DFT results

When BaOs4B4 (#86) is calculated with DFT (PBE), the volume of the unit cell is 241.4 Å³ and the number of formula units Z is 2.
When TiWCoCu (Pmmm) is calculated with optB88-vdW, the unit cell volume (Z = 1) is 53.59 Å³ and the volume per atom is 13.40 Å³.
We ran DFT (LDA) on MgO (Fm-3m) and found that its cell volume (8 atoms) is 73.80 Å³.
When Rb2AgTaS4 (#70) is calculated with DFT (r2SCAN), the cell volume V (64 atoms) is 1937 Å³.
When Cu2InAlS4 (I-42m) is calculated with hybrid DFT (HSE06), the unit-cell volume is 319.9 Å³ and the number of atoms in the cell is 16.
When In2O2Te (I4/mmm) is calculated with hybrid DFT (HSE06), the unit cell volume (Z = 2) is 175.2 Å³.
When MgMn4O8 (#6) is calculated with r²SCAN+U, the volume of the unit cell is 136.6 Å³ and the number of atoms in the cell is 13.
When Ba2ZrPbO6 (#225) is calculated with DFT (PBEsol), the cell volume is 601.6 Å³ and the number of formula units Z is 4.
When SnBi2Te4 (#67) is calculated with GFN1-xTB (tight binding), the volume of the conventional unit cell (Z = 4) is 850.6 Å³.
We ran vdW-DF3-opt2 on beta-pyrochlore RbOs2O6 and found that its unit cell volume (72 atoms) is 1044 Å³.
We ran LAK on AlBiO4 (#65) and found that its unit cell volume is 136.5 Å³ and its number of formula units Z is 2.
When Mg2TiCd (P4/mmm) is calculated with DFT (PBEsol) (remark: not the ground state), the conventional cell volume (4 atoms) is 77.04 Å³.
When Mo2IrCo2Pt3 (#25) is calculated with hybrid DFT (HSE06), the cell volume is 114.5 Å³, the number of formula units Z is 1 and the volume per atom is 14.32 Å³.
When SnV2Br6 (#150) is calculated with r²SCAN+rVV10, the volume of the conventional unit cell is 526.0 Å³ and the number of formula units Z is 2.
When InAgCu2Sn8 (I4/mmm) is calculated with hybrid DFT (HSE06), the volume of the conventional unit cell (24 atoms) is 606.7 Å³.
We ran DFT (PBEsol) on Y3Np2Au2In4 (#55) and found that its volume of the unit cell (22 atoms) is 516.1 Å³.